Crystal  Theory  Softest optical mode frequency at q = 0 (negative if unstable) [cm-1]  Isotropically averaged linear thermal expansion coefficient (TEC) at 300 K [ppm/°C]  Grüneisen constant γ at 300 K  Heat capacity at 300 K under constant pressure [J/(mol K)]  Entropy (298.15 K) [J/(mol K)]  expt.
hexagonal VSi<sub>2</sub>  PET-OMAD-S (machine-learned potential)  165.4  8.120  1.534  63.42  56.40  linear thermal expansion coefficient 11.2 10⁻⁶/K (C40), heat capacity 63.45 J/(mol K) (298.15 K), standard entropy 59 J/(mol K) (hexagonal, 298 K)